Formula	Symmetry	Functional	Mean interband ε2 from 800 to 2500 nm
Sr3Cu2Si3	Cmcm, orthorhombic	DFT (r2SCAN)	17
Sc4Pt2Al	R-3m, rhombohedral	DFT (r2SCAN)	31
La2IrBr	R-3m, rhombohedral	r²SCAN+rVV10	15
Ba2AgAl4Ge3	P-4m2, tetragonal	DFT (r2SCAN)	32
YPd2B2C	I4/mmm, tetragonal	DFT (r2SCAN)	15
Hf2AlGe3	Amm2, orthorhombic	DFT (r2SCAN)	29
Zr2TiRh5	Pbam, orthorhombic	DFT (r2SCAN)	42
Cr5Ir	P4/mmm, tetragonal	DFT (r2SCAN)	25